Simulation summary

BiAsTe₃ in P2₁/m, No. 11, hole carriers by r2SCAN+SOC (remark: The undoped crystal's own electrons and holes change the coefficient by 10 μV/K or more up to 10¹⁸ per cm³ at 300 K, up to 10²⁰ at 600 K and up to 10²⁰ at 900 K, and the second set's often at heavier doping and lower temperature too. Those values, of which some even have their sign reversed, hang on the gap, and on giving electrons and holes the same relaxation time. r2SCAN usually makes a gap too narrow. HSE06 gives these bands a gap of 0.40 eV) => Seebeck coefficient at 900 K (doping 1e+18 per cm³) -62 μV/K, Seebeck coefficient at 900 K (doping 1e+19 per cm³) -40 μV/K, Seebeck coefficient at 900 K (doping 1e+20 per cm³) 149 μV/K, Seebeck coefficient at 900 K (doping 1e+21 per cm³) 137 μV/K
SrAg₂MgF₆ in P2₁/c, No. 14, n-type carriers by HSE06+SOC => Seebeck coefficient at 900 K (doping 1e+18 per cm³) -552 μV/K, Seebeck coefficient at 900 K (doping 1e+19 per cm³) -355 μV/K, Seebeck coefficient at 900 K (doping 1e+20 per cm³) -170 μV/K
BaCa₂In₆O₁₂ in P-6, No. 174, n-type carriers by HSE06+SOC => Seebeck coefficient at 900 K (doping 1e+18 per cm³) -472 μV/K, Seebeck coefficient at 900 K (doping 1e+19 per cm³) -278 μV/K, Seebeck coefficient at 900 K (doping 1e+20 per cm³) -110 μV/K
erniggliite (Tl₂SnAs₂S₆), hole carriers by HSE06+SOC => Seebeck coefficient at 900 K (doping 1e+18 per cm³) 792 μV/K, Seebeck coefficient at 900 K (doping 1e+19 per cm³) 594 μV/K, Seebeck coefficient at 900 K (doping 1e+20 per cm³) 396 μV/K, Seebeck coefficient at 900 K (doping 1e+21 per cm³) 198 μV/K
aluminum iodate (Al(IO₃)₃) in P6₃, No. 173, n-type carriers by r2SCAN+SOC => Seebeck coefficient at 900 K (doping 1e+18 per cm³) -737 μV/K, Seebeck coefficient at 900 K (doping 1e+19 per cm³) -539 μV/K, Seebeck coefficient at 900 K (doping 1e+20 per cm³) -342 μV/K, Seebeck coefficient at 900 K (doping 1e+21 per cm³) -156 μV/K
Ti₂FePtSb₂ in I-42d, No. 122, hole carriers by r2SCAN+SOC (remark: The undoped crystal's own electrons and holes change the coefficient by 10 μV/K or more up to 10¹⁹ per cm³ at 900 K, and the second set's often at heavier doping and lower temperature too. Those values hang on the gap, and on giving electrons and holes the same relaxation time. HSE06 gives these bands a gap of 1.55 eV) => Seebeck coefficient at 900 K (doping 1e+18 per cm³) 197 μV/K, Seebeck coefficient at 900 K (doping 1e+19 per cm³) 602 μV/K, Seebeck coefficient at 900 K (doping 1e+20 per cm³) 443 μV/K, Seebeck coefficient at 900 K (doping 1e+21 per cm³) 250 μV/K
Bi₂Sb₂Te₃Se₃ in R3m, No. 160, n-type carriers by HSE06+SOC => Seebeck coefficient at 900 K (doping 1e+20 per cm³) -108 μV/K
BaZrV₂O₈ in P-3m1, No. 164, hole carriers by HSE06+SOC => Seebeck coefficient at 900 K (doping 1e+18 per cm³) 784 μV/K, Seebeck coefficient at 900 K (doping 1e+19 per cm³) 586 μV/K, Seebeck coefficient at 900 K (doping 1e+20 per cm³) 389 μV/K, Seebeck coefficient at 900 K (doping 1e+21 per cm³) 206 μV/K
strontium titanate (SrTiO₃) in P4mm, No. 99, hole carriers by HSE06+SOC => Seebeck coefficient at 900 K (doping 1e+18 per cm³) 835 μV/K, Seebeck coefficient at 900 K (doping 1e+19 per cm³) 637 μV/K, Seebeck coefficient at 900 K (doping 1e+20 per cm³) 439 μV/K, Seebeck coefficient at 900 K (doping 1e+21 per cm³) 244 μV/K
BaCa₄Se₅ in C2/m, No. 12, hole carriers by HSE06+SOC => Seebeck coefficient at 900 K (doping 1e+18 per cm³) 638 μV/K, Seebeck coefficient at 900 K (doping 1e+19 per cm³) 440 μV/K, Seebeck coefficient at 900 K (doping 1e+20 per cm³) 248 μV/K, Seebeck coefficient at 900 K (doping 1e+21 per cm³) 93 μV/K
sodium chromate (Na₂CrO₄) in Cmcm, No. 63, n-type carriers by HSE06+SOC => Seebeck coefficient at 900 K (doping 1e+18 per cm³) -838 μV/K, Seebeck coefficient at 900 K (doping 1e+19 per cm³) -640 μV/K, Seebeck coefficient at 900 K (doping 1e+20 per cm³) -442 μV/K, Seebeck coefficient at 900 K (doping 1e+21 per cm³) -245 μV/K
kermesite (antimony oxysulfide) in P-1, No. 2, n-type carriers by HSE06+SOC => Seebeck coefficient at 900 K (doping 1e+18 per cm³) -632 μV/K, Seebeck coefficient at 900 K (doping 1e+19 per cm³) -434 μV/K, Seebeck coefficient at 900 K (doping 1e+20 per cm³) -236 μV/K, Seebeck coefficient at 900 K (doping 1e+21 per cm³) -41 μV/K
Na₂ZnV₂O₇ in P-42₁m, No. 113, n-type carriers by HSE06+SOC (remark: The electrons are so heavy that they may hop rather than move in bands, which the calculation assumes) => Seebeck coefficient at 900 K (doping 1e+18 per cm³) -842 μV/K, Seebeck coefficient at 900 K (doping 1e+19 per cm³) -644 μV/K, Seebeck coefficient at 900 K (doping 1e+20 per cm³) -445 μV/K, Seebeck coefficient at 900 K (doping 1e+21 per cm³) -243 μV/K
AgGaSeS in I2₁2₁2₁, No. 24, hole carriers by HSE06+SOC => Seebeck coefficient at 900 K (doping 1e+18 per cm³) 748 μV/K, Seebeck coefficient at 900 K (doping 1e+19 per cm³) 550 μV/K, Seebeck coefficient at 900 K (doping 1e+20 per cm³) 356 μV/K, Seebeck coefficient at 900 K (doping 1e+21 per cm³) 176 μV/K
bismuth titanate (Bi₄Ti₃O₁₂) in Cc, No. 9, hole carriers by r2SCAN+SOC (remark: The holes are so heavy that they may hop rather than move in bands, which the calculation assumes) => Seebeck coefficient at 900 K (doping 1e+18 per cm³) 798 μV/K, Seebeck coefficient at 900 K (doping 1e+19 per cm³) 599 μV/K, Seebeck coefficient at 900 K (doping 1e+20 per cm³) 401 μV/K, Seebeck coefficient at 900 K (doping 1e+21 per cm³) 202 μV/K
Nb₃Ru₅B₂ in P4/mbm, No. 127, n-type carriers by r2SCAN+SOC (remark: The undoped crystal's own electrons and holes change the coefficient by 10 μV/K or more up to 10²¹ per cm³ at 300 K, up to 10²¹ at 600 K and up to 10²¹ at 900 K, and the second set's often at heavier doping and lower temperature too. Those values, of which some even have their sign reversed, hang on the overlap, and on giving electrons and holes the same relaxation time. r2SCAN can close a real gap) => Seebeck coefficient at 900 K (doping 1e+18 per cm³) 5 μV/K, Seebeck coefficient at 900 K (doping 1e+19 per cm³) 5 μV/K, Seebeck coefficient at 900 K (doping 1e+20 per cm³) 4 μV/K, Seebeck coefficient at 900 K (doping 1e+21 per cm³) -1 μV/K
TlSmSe₂ in R-3m, No. 166, hole carriers by r2SCAN+SOC => Seebeck coefficient at 900 K (doping 1e+18 per cm³) 485 μV/K, Seebeck coefficient at 900 K (doping 1e+19 per cm³) 291 μV/K, Seebeck coefficient at 900 K (doping 1e+20 per cm³) 127 μV/K
LiGaW₂O₈ in P2/c, No. 13, hole carriers by HSE06+SOC => Seebeck coefficient at 900 K (doping 1e+18 per cm³) 864 μV/K, Seebeck coefficient at 900 K (doping 1e+19 per cm³) 666 μV/K, Seebeck coefficient at 900 K (doping 1e+20 per cm³) 467 μV/K, Seebeck coefficient at 900 K (doping 1e+21 per cm³) 269 μV/K
Bi2SnSe4 in R-3m, holes by r2SCAN+SOC (remark: The undoped crystal's own electrons and holes change the coefficient by 10 μV/K or more up to 10¹⁹ per cm³ at 300 K, up to 10²⁰ at 600 K and up to 10²⁰ at 900 K, and the second set's often at heavier doping and lower temperature too. Those values hang on the gap, and on giving electrons and holes the same relaxation time. r2SCAN usually makes a gap too narrow. HSE06 gives these bands a gap of 0.20 eV) => Seebeck coefficient at 900 K (doping 1e+18 per cm³) 59 μV/K, Seebeck coefficient at 900 K (doping 1e+19 per cm³) 82 μV/K, Seebeck coefficient at 900 K (doping 1e+20 per cm³) 224 μV/K, Seebeck coefficient at 900 K (doping 1e+21 per cm³) 156 μV/K
half-Heusler VCoSn, hole carriers by r2SCAN+SOC (remark: The undoped crystal's own electrons and holes change the coefficient by 10 μV/K or more up to 10¹⁸ per cm³ at 600 K and up to 10¹⁹ at 900 K, and the second set's often at heavier doping and lower temperature too. Those values hang on the gap, and on giving electrons and holes the same relaxation time) => Seebeck coefficient at 900 K (doping 1e+18 per cm³) 42 μV/K, Seebeck coefficient at 900 K (doping 1e+19 per cm³) 405 μV/K, Seebeck coefficient at 900 K (doping 1e+20 per cm³) 503 μV/K, Seebeck coefficient at 900 K (doping 1e+21 per cm³) 313 μV/K
strontium pyrophosphate (Sr₂P₂O₇) in Pnma, No. 62, n-type carriers by r2SCAN+SOC => Seebeck coefficient at 900 K (doping 1e+18 per cm³) -553 μV/K, Seebeck coefficient at 900 K (doping 1e+19 per cm³) -356 μV/K, Seebeck coefficient at 900 K (doping 1e+20 per cm³) -171 μV/K
Ba₃Ga₂HfO₈ in P-3m1, No. 164, hole carriers by HSE06+SOC => Seebeck coefficient at 900 K (doping 1e+18 per cm³) 822 μV/K, Seebeck coefficient at 900 K (doping 1e+19 per cm³) 624 μV/K, Seebeck coefficient at 900 K (doping 1e+20 per cm³) 425 μV/K, Seebeck coefficient at 900 K (doping 1e+21 per cm³) 228 μV/K
Na₂CuAs in Cmcm, No. 63, n-type carriers by r2SCAN+SOC (remark: The undoped crystal's own electrons and holes change the coefficient by 10 μV/K or more up to 10¹⁸ per cm³ at 900 K, and the second set's often at heavier doping and lower temperature too. Those values hang on the gap, and on giving electrons and holes the same relaxation time. r2SCAN usually makes a gap too narrow. HSE06 gives these bands a gap of 1.27 eV) => Seebeck coefficient at 900 K (doping 1e+18 per cm³) -479 μV/K, Seebeck coefficient at 900 K (doping 1e+19 per cm³) -419 μV/K, Seebeck coefficient at 900 K (doping 1e+20 per cm³) -237 μV/K, Seebeck coefficient at 900 K (doping 1e+21 per cm³) -92 μV/K
LuRh3C in Pm-3m, electrons by r2SCAN+SOC (remark: The undoped crystal's own electrons and holes change the coefficient by 10 μV/K or more up to 10²¹ per cm³ at 300 K, up to 10²¹ at 600 K and up to 10²¹ at 900 K, and the second set's often at heavier doping and lower temperature too. Those values, of which some even have their sign reversed, hang on the overlap, and on giving electrons and holes the same relaxation time. r2SCAN can close a real gap. HSE06 gives these bands no gap) => Seebeck coefficient at 900 K (doping 1e+18 per cm³) 14 μV/K, Seebeck coefficient at 900 K (doping 1e+19 per cm³) 13 μV/K, Seebeck coefficient at 900 K (doping 1e+20 per cm³) 7 μV/K, Seebeck coefficient at 900 K (doping 1e+21 per cm³) -36 μV/K
BaSrCu2Se2F2 in P4mm, holes by HSE06+SOC => Seebeck coefficient at 900 K (doping 1e+18 per cm³) 700 μV/K, Seebeck coefficient at 900 K (doping 1e+19 per cm³) 502 μV/K, Seebeck coefficient at 900 K (doping 1e+20 per cm³) 307 μV/K, Seebeck coefficient at 900 K (doping 1e+21 per cm³) 130 μV/K
Ba2TeF2 in I4/mmm, electrons by HSE06+SOC => Seebeck coefficient at 900 K (doping 1e+18 per cm³) -610 μV/K, Seebeck coefficient at 900 K (doping 1e+19 per cm³) -413 μV/K, Seebeck coefficient at 900 K (doping 1e+20 per cm³) -227 μV/K, Seebeck coefficient at 900 K (doping 1e+21 per cm³) -95 μV/K
wurtzite-stannite copper zinc silicon sulfide, n-type carriers by r2SCAN+SOC => Seebeck coefficient at 900 K (doping 1e+18 per cm³) -549 μV/K, Seebeck coefficient at 900 K (doping 1e+19 per cm³) -358 μV/K, Seebeck coefficient at 900 K (doping 1e+20 per cm³) -212 μV/K, Seebeck coefficient at 900 K (doping 1e+21 per cm³) -119 μV/K
In(NH₃)(NH₂)F₂ in P2₁/c, No. 14, hole carriers by HSE06+SOC => Seebeck coefficient at 900 K (doping 1e+18 per cm³) 751 μV/K, Seebeck coefficient at 900 K (doping 1e+19 per cm³) 552 μV/K, Seebeck coefficient at 900 K (doping 1e+20 per cm³) 354 μV/K, Seebeck coefficient at 900 K (doping 1e+21 per cm³) 153 μV/K
Nb₅Ga₁₃ in Cmmm, No. 65, hole carriers by r2SCAN+SOC (remark: The undoped crystal's own electrons and holes change the coefficient by 10 μV/K or more up to 10²¹ per cm³ at 300 K, up to 10²¹ at 600 K and up to 10²¹ at 900 K, and the second set's often at heavier doping and lower temperature too. Those values hang on the overlap, and on giving electrons and holes the same relaxation time. HSE06 gives these bands no gap) => Seebeck coefficient at 900 K (doping 1e+18 per cm³) 32 μV/K, Seebeck coefficient at 900 K (doping 1e+19 per cm³) 32 μV/K, Seebeck coefficient at 900 K (doping 1e+20 per cm³) 32 μV/K, Seebeck coefficient at 900 K (doping 1e+21 per cm³) 31 μV/K
scheelite samarium vanadate, n-type carriers by r2SCAN+SOC => Seebeck coefficient at 900 K (doping 1e+18 per cm³) -857 μV/K, Seebeck coefficient at 900 K (doping 1e+19 per cm³) -659 μV/K, Seebeck coefficient at 900 K (doping 1e+20 per cm³) -460 μV/K, Seebeck coefficient at 900 K (doping 1e+21 per cm³) -262 μV/K
In₃AsS₃ in Cm, No. 8, n-type carriers by r2SCAN+SOC (remark: The undoped crystal's own electrons and holes change the coefficient by 10 μV/K or more up to 10¹⁸ per cm³ at 900 K, and the second set's often at heavier doping and lower temperature too. Those values hang on the gap, and on giving electrons and holes the same relaxation time. r2SCAN usually makes a gap too narrow. HSE06 gives these bands a gap of 1.25 eV) => Seebeck coefficient at 900 K (doping 1e+18 per cm³) -364 μV/K, Seebeck coefficient at 900 K (doping 1e+19 per cm³) -215 μV/K, Seebeck coefficient at 900 K (doping 1e+20 per cm³) -81 μV/K
CuHgInTe3 in Cm, holes by r2SCAN+SOC (remark: The undoped crystal's own electrons and holes change the coefficient by 10 μV/K or more up to 10¹⁹ per cm³ at 300 K, up to 10¹⁹ at 600 K and up to 10²⁰ at 900 K, and the second set's often at heavier doping and lower temperature too. Those values, of which some even have their sign reversed, hang on the gap, and on giving electrons and holes the same relaxation time. r2SCAN usually makes a gap too narrow. HSE06 gives these bands a gap of 0.34 eV) => Seebeck coefficient at 900 K (doping 1e+18 per cm³) -67 μV/K, Seebeck coefficient at 900 K (doping 1e+19 per cm³) 8 μV/K, Seebeck coefficient at 900 K (doping 1e+20 per cm³) 197 μV/K, Seebeck coefficient at 900 K (doping 1e+21 per cm³) 91 μV/K